Simulation summary

4H-SiC(000-1) covered by Mg2Er
functional: r2SCAN
areal energy density of the interface: 1.03 J/m²

LaB6 on Si(110)
functional: r2SCAN
areal energy density of the interface: 1.46 J/m²

H-terminated diamond(001) covered by ZrOs2
functional: r2SCAN
areal energy density of the interface: 2.45 J/m²

Re on BP(001)
functional: r2SCAN
areal energy density of the interface: 1.72 J/m²

InP(001) covered by RhIn
functional: r2SCAN
areal energy density of the interface: 0.79 J/m²

AlGaN2(000-1) covered by ScNi2Ga
functional: r2SCAN
areal energy density of the interface: 0.40 J/m²

SiGe(001) covered by V3Ge
functional: r2SCAN
areal energy density of the interface: 0.98 J/m²

GaP(001) covered by TiNi3
functional: r2SCAN
areal energy density of the interface: 0.77 J/m²

ZnTe(001) covered by NiSb
functional: r2SCAN
areal energy density of the interface: 0.93 J/m²

4H-SiC(000-1) covered by AuZn
functional: r2SCAN
areal energy density of the interface: 1.58 J/m²

NiGa on ZnS(110)
functional: r2SCAN
areal energy density of the interface: 1.17 J/m²

YB12 on c-BN(001)
functional: r2SCAN
areal energy density of the interface: 2.76 J/m²

H-terminated diamond(111) covered by ScSe
functional: r2SCAN
areal energy density of the interface: -1.29 J/m²

Si(001) covered by Ca5Si3, with interfacial F
functional: r2SCAN
areal energy density of the interface: -1.02 J/m²

AlGaAs2(110) covered by Mo3Si
functional: r2SCAN
areal energy density of the interface: 1.69 J/m²

H-terminated diamond(110) covered by CuSe2
functional: r2SCAN
areal energy density of the interface: -0.76 J/m²